DFT results

Task: estimate the r2SCAN+rVV10 result for SbAsSe3 [Pnma, No. 62].
Answer: phonon entropy S_ph(50 K) 36.5 J/(mol K), phonon entropy S_ph(100 K) 89.5 J/(mol K), phonon entropy S_ph(200 K) 164.0 J/(mol K), phonon entropy S_ph(298 K) 211.5 J/(mol K), phonon entropy S_ph(600 K) 297.0 J/(mol K) and phonon entropy S_ph(1000 K) 360.5 J/(mol K)

Q: What does r2SCAN+rVV10 give for ordered CdSe0.5S0.5 [I-42d, No. 122]?
A: The phonon entropy S_ph(50 K) is 15.2 J/(mol K), the phonon entropy S_ph(100 K) is 33.8 J/(mol K), the phonon entropy S_ph(200 K) is 61.2 J/(mol K), the phonon entropy S_ph(298 K) is 79.4 J/(mol K), the phonon entropy S_ph(600 K) is 113.2 J/(mol K) and the phonon entropy S_ph(1000 K) is 138.6 J/(mol K).

Q: What does r2SCAN meta-GGA give for KSbO2 [C2/c, No. 15]?
A: The phonon entropy S_ph(50 K) is 14.8 J/(mol K), the phonon entropy S_ph(100 K) is 40.4 J/(mol K), the phonon entropy S_ph(200 K) is 82.4 J/(mol K), the phonon entropy S_ph(298 K) is 114.0 J/(mol K), the phonon entropy S_ph(600 K) is 177.2 J/(mol K) and the phonon entropy S_ph(1000 K) is 226.8 J/(mol K).

Task: estimate the r2SCAN+rVV10 result for chalcopyrite lithium indium ditelluride (LiInTe2).
Answer: phonon entropy S_ph(50 K) 33.6 J/(mol K), phonon entropy S_ph(100 K) 71.2 J/(mol K), phonon entropy S_ph(200 K) 125.2 J/(mol K), phonon entropy S_ph(298 K) 161.6 J/(mol K), phonon entropy S_ph(600 K) 228.8 J/(mol K) and phonon entropy S_ph(1000 K) 279.2 J/(mol K)

Q: What does r2SCAN+rVV10 give for RbInS2 [I4/mcm, No. 140]?
A: The phonon entropy S_ph(50 K) is 22.4 J/(mol K), the phonon entropy S_ph(100 K) is 57.2 J/(mol K), the phonon entropy S_ph(200 K) is 110.4 J/(mol K), the phonon entropy S_ph(298 K) is 146.4 J/(mol K), the phonon entropy S_ph(600 K) is 213.6 J/(mol K) and the phonon entropy S_ph(1000 K) is 264.0 J/(mol K).

Q: What does r2SCAN+U give for ZnNiTiO4 [Imma]?
A: The phonon entropy S_ph(50 K) is 5.6 J/(mol K), the phonon entropy S_ph(100 K) is 27.3 J/(mol K), the phonon entropy S_ph(200 K) is 79.8 J/(mol K), the phonon entropy S_ph(298 K) is 127.4 J/(mol K), the phonon entropy S_ph(600 K) is 232.4 J/(mol K) and the phonon entropy S_ph(1000 K) is 317.8 J/(mol K).

Task: estimate the r2SCAN+rVV10 result for Mg2MnTe3 [Cc, No. 9].
Answer: phonon entropy S_ph(50 K) 43.8 J/(mol K), phonon entropy S_ph(100 K) 99.0 J/(mol K), phonon entropy S_ph(200 K) 181.2 J/(mol K), phonon entropy S_ph(298 K) 236.4 J/(mol K), phonon entropy S_ph(600 K) 337.8 J/(mol K) and phonon entropy S_ph(1000 K) 413.4 J/(mol K)

Q: What does r2SCAN+rVV10 give for C2H10Li2N2O8S2 [C2/c, No. 15]?
A: The phonon entropy S_ph(50 K) is 23 J/(mol K), the phonon entropy S_ph(100 K) is 81 J/(mol K), the phonon entropy S_ph(200 K) is 192 J/(mol K), the phonon entropy S_ph(298 K) is 289 J/(mol K), the phonon entropy S_ph(600 K) is 536 J/(mol K) and the phonon entropy S_ph(1000 K) is 777 J/(mol K).

Q: What does r2SCAN meta-GGA give for LiYW2O8 [P2/c]?
A: The phonon entropy S_ph(50 K) is 20 J/(mol K), the phonon entropy S_ph(100 K) is 65 J/(mol K), the phonon entropy S_ph(200 K) is 157 J/(mol K), the phonon entropy S_ph(298 K) is 236 J/(mol K), the phonon entropy S_ph(600 K) is 412 J/(mol K) and the phonon entropy S_ph(1000 K) is 556 J/(mol K).

Task: estimate the r2SCAN meta-GGA result for La2MgPdO6 [P21/c].
Answer: phonon entropy S_ph(50 K) 14 J/(mol K), phonon entropy S_ph(100 K) 52 J/(mol K), phonon entropy S_ph(200 K) 136 J/(mol K), phonon entropy S_ph(298 K) 207 J/(mol K), phonon entropy S_ph(600 K) 360 J/(mol K) and phonon entropy S_ph(1000 K) 483 J/(mol K)

Task: estimate the r2SCAN meta-GGA result for delta-yttrium sesquisulfide (Y2S3).
Answer: phonon entropy S_ph(50 K) 12.0 J/(mol K), phonon entropy S_ph(100 K) 44.0 J/(mol K), phonon entropy S_ph(200 K) 105.5 J/(mol K), phonon entropy S_ph(298 K) 149.0 J/(mol K), phonon entropy S_ph(600 K) 232.5 J/(mol K) and phonon entropy S_ph(1000 K) 295.5 J/(mol K)

Task: estimate the r2SCAN meta-GGA result for La2Zn2SbAsO2 [P4mm, No. 99].
Answer: phonon entropy S_ph(50 K) 35.2 J/(mol K), phonon entropy S_ph(100 K) 100.0 J/(mol K), phonon entropy S_ph(200 K) 202.4 J/(mol K), phonon entropy S_ph(298 K) 272.8 J/(mol K), phonon entropy S_ph(600 K) 405.6 J/(mol K) and phonon entropy S_ph(1000 K) 506.4 J/(mol K)

Task: estimate the r2SCAN+rVV10 result for Pb2BiAuTe2S3 [Pmmn, No. 59].
Answer: phonon entropy S_ph(50 K) 89.1 J/(mol K), phonon entropy S_ph(100 K) 188.1 J/(mol K), phonon entropy S_ph(200 K) 321.3 J/(mol K), phonon entropy S_ph(298 K) 406.8 J/(mol K), phonon entropy S_ph(600 K) 560.7 J/(mol K) and phonon entropy S_ph(1000 K) 674.1 J/(mol K)

Q: What does r2SCAN+U give for CoPtF6 [P-31c]?
A: The phonon entropy S_ph(50 K) is 14.4 J/(mol K), the phonon entropy S_ph(100 K) is 49.6 J/(mol K), the phonon entropy S_ph(200 K) is 122.4 J/(mol K), the phonon entropy S_ph(298 K) is 182.4 J/(mol K), the phonon entropy S_ph(600 K) is 306.4 J/(mol K) and the phonon entropy S_ph(1000 K) is 404.8 J/(mol K).

Q: What does r2SCAN meta-GGA give for CdSc2S4 [Fd-3m]?
A: The phonon entropy S_ph(50 K) is 18.2 J/(mol K), the phonon entropy S_ph(100 K) is 60.2 J/(mol K), the phonon entropy S_ph(200 K) is 141.4 J/(mol K), the phonon entropy S_ph(298 K) is 201.6 J/(mol K), the phonon entropy S_ph(600 K) is 317.1 J/(mol K) and the phonon entropy S_ph(1000 K) is 405.3 J/(mol K).

Task: estimate the r2SCAN meta-GGA result for Ba3MgNb2O9 [P-3m1].
Answer: phonon entropy S_ph(50 K) 24 J/(mol K), phonon entropy S_ph(100 K) 90 J/(mol K), phonon entropy S_ph(200 K) 228 J/(mol K), phonon entropy S_ph(298 K) 339 J/(mol K), phonon entropy S_ph(600 K) 570 J/(mol K) and phonon entropy S_ph(1000 K) 754 J/(mol K)

Q: What does r2SCAN+rVV10 give for Cu2MnGaTe4 [I-42m, No. 121]?
A: The phonon entropy S_ph(50 K) is 56.0 J/(mol K), the phonon entropy S_ph(100 K) is 136.0 J/(mol K), the phonon entropy S_ph(200 K) is 252.8 J/(mol K), the phonon entropy S_ph(298 K) is 327.2 J/(mol K), the phonon entropy S_ph(600 K) is 464.0 J/(mol K) and the phonon entropy S_ph(1000 K) is 565.6 J/(mol K).

Task: estimate the r2SCAN meta-GGA result for Na5ReO6 [C2/m].
Answer: phonon entropy S_ph(50 K) 16 J/(mol K), phonon entropy S_ph(100 K) 59 J/(mol K), phonon entropy S_ph(200 K) 160 J/(mol K), phonon entropy S_ph(298 K) 246 J/(mol K), phonon entropy S_ph(600 K) 431 J/(mol K) and phonon entropy S_ph(1000 K) 577 J/(mol K)

Q: What does r2SCAN meta-GGA give for Ba2RuO2Se2 [C2/m, No. 12]?
A: The phonon entropy S_ph(50 K) is 28.0 J/(mol K), the phonon entropy S_ph(100 K) is 83.3 J/(mol K), the phonon entropy S_ph(200 K) is 170.1 J/(mol K), the phonon entropy S_ph(298 K) is 231.0 J/(mol K), the phonon entropy S_ph(600 K) is 345.8 J/(mol K) and the phonon entropy S_ph(1000 K) is 433.3 J/(mol K).

Q: What does r2SCAN meta-GGA give for Ba3MgRu2O9 [P63/mmc, No. 194]?
A: The phonon entropy S_ph(50 K) is 27 J/(mol K), the phonon entropy S_ph(100 K) is 96 J/(mol K), the phonon entropy S_ph(200 K) is 231 J/(mol K), the phonon entropy S_ph(298 K) is 340 J/(mol K), the phonon entropy S_ph(600 K) is 572 J/(mol K) and the phonon entropy S_ph(1000 K) is 754 J/(mol K).

Q: What does r2SCAN+rVV10 give for ZnH2Cl2 [P42/mmc, No. 131] (remark: At 298 K the displacement of H is too large for harmonic theory to hold)?
A: The phonon entropy S_ph(50 K) is 19.0 J/(mol K), the phonon entropy S_ph(100 K) is 51.5 J/(mol K), the phonon entropy S_ph(200 K) is 109.5 J/(mol K), the phonon entropy S_ph(298 K) is 150.5 J/(mol K), the phonon entropy S_ph(600 K) is 228.5 J/(mol K) and the phonon entropy S_ph(1000 K) is 287.0 J/(mol K).

Q: What does r2SCAN meta-GGA give for LaPN2 [C2/c, No. 15]?
A: The phonon entropy S_ph(50 K) is 8.4 J/(mol K), the phonon entropy S_ph(100 K) is 28.8 J/(mol K), the phonon entropy S_ph(200 K) is 66.8 J/(mol K), the phonon entropy S_ph(298 K) is 95.2 J/(mol K), the phonon entropy S_ph(600 K) is 154.4 J/(mol K) and the phonon entropy S_ph(1000 K) is 202.4 J/(mol K).

Q: What does r2SCAN+rVV10 give for NbOBr2 [C2]?
A: The phonon entropy S_ph(50 K) is 15.6 J/(mol K), the phonon entropy S_ph(100 K) is 44.8 J/(mol K), the phonon entropy S_ph(200 K) is 93.2 J/(mol K), the phonon entropy S_ph(298 K) is 127.2 J/(mol K), the phonon entropy S_ph(600 K) is 192.4 J/(mol K) and the phonon entropy S_ph(1000 K) is 242.4 J/(mol K).

Task: estimate the r2SCAN+rVV10 result for Mg4Te3S [Pmn21].
Answer: phonon entropy S_ph(50 K) 44.0 J/(mol K), phonon entropy S_ph(100 K) 105.6 J/(mol K), phonon entropy S_ph(200 K) 207.2 J/(mol K), phonon entropy S_ph(298 K) 277.6 J/(mol K), phonon entropy S_ph(600 K) 411.2 J/(mol K) and phonon entropy S_ph(1000 K) 512.0 J/(mol K)

Task: estimate the r2SCAN meta-GGA result for MgZrNi2Sb2 [I-42d].
Answer: phonon entropy S_ph(50 K) 12.0 J/(mol K), phonon entropy S_ph(100 K) 53.4 J/(mol K), phonon entropy S_ph(200 K) 130.2 J/(mol K), phonon entropy S_ph(298 K) 184.2 J/(mol K), phonon entropy S_ph(600 K) 285.6 J/(mol K) and phonon entropy S_ph(1000 K) 361.2 J/(mol K)

Q: What does r2SCAN+rVV10 give for RhSiTe3 [R-3, No. 148]?
A: The phonon entropy S_ph(50 K) is 23.0 J/(mol K), the phonon entropy S_ph(100 K) is 66.0 J/(mol K), the phonon entropy S_ph(200 K) is 131.5 J/(mol K), the phonon entropy S_ph(298 K) is 176.5 J/(mol K), the phonon entropy S_ph(600 K) is 260.0 J/(mol K) and the phonon entropy S_ph(1000 K) is 323.0 J/(mol K).

Task: estimate the r2SCAN+rVV10 result for BaV2O2F8 [P-1, No. 2].
Answer: phonon entropy S_ph(50 K) 29 J/(mol K), phonon entropy S_ph(100 K) 92 J/(mol K), phonon entropy S_ph(200 K) 212 J/(mol K), phonon entropy S_ph(298 K) 307 J/(mol K), phonon entropy S_ph(600 K) 503 J/(mol K) and phonon entropy S_ph(1000 K) 660 J/(mol K)

Task: estimate the r2SCAN+U result for BiMg2FeO6 [R3, No. 146].
Answer: phonon entropy S_ph(50 K) 7 J/(mol K), phonon entropy S_ph(100 K) 32 J/(mol K), phonon entropy S_ph(200 K) 104 J/(mol K), phonon entropy S_ph(298 K) 172 J/(mol K), phonon entropy S_ph(600 K) 323 J/(mol K) and phonon entropy S_ph(1000 K) 444 J/(mol K)

Task: estimate the r2SCAN meta-GGA result for SrCa(CO3)2 [Pmc21, No. 26].
Answer: phonon entropy S_ph(50 K) 13 J/(mol K), phonon entropy S_ph(100 K) 52 J/(mol K), phonon entropy S_ph(200 K) 128 J/(mol K), phonon entropy S_ph(298 K) 187 J/(mol K), phonon entropy S_ph(600 K) 317 J/(mol K) and phonon entropy S_ph(1000 K) 429 J/(mol K)

Q: What does r2SCAN+rVV10 give for BaCd2P2 [P-3m1, No. 164]?
A: The phonon entropy S_ph(50 K) is 27.0 J/(mol K), the phonon entropy S_ph(100 K) is 73.0 J/(mol K), the phonon entropy S_ph(200 K) is 142.0 J/(mol K), the phonon entropy S_ph(298 K) is 188.0 J/(mol K), the phonon entropy S_ph(600 K) is 272.5 J/(mol K) and the phonon entropy S_ph(1000 K) is 335.5 J/(mol K).

Q: What does r2SCAN+rVV10 give for Nb(S2)(P2S6) [Cmce, No. 64]?
A: The phonon entropy S_ph(50 K) is 33 J/(mol K), the phonon entropy S_ph(100 K) is 89 J/(mol K), the phonon entropy S_ph(200 K) is 197 J/(mol K), the phonon entropy S_ph(298 K) is 282 J/(mol K), the phonon entropy S_ph(600 K) is 454 J/(mol K) and the phonon entropy S_ph(1000 K) is 590 J/(mol K).

Q: What does r2SCAN meta-GGA give for Ba3Sb2O6 [P-1, No. 2]?
A: The phonon entropy S_ph(50 K) is 54 J/(mol K), the phonon entropy S_ph(100 K) is 135 J/(mol K), the phonon entropy S_ph(200 K) is 260 J/(mol K), the phonon entropy S_ph(298 K) is 349 J/(mol K), the phonon entropy S_ph(600 K) is 524 J/(mol K) and the phonon entropy S_ph(1000 K) is 660 J/(mol K).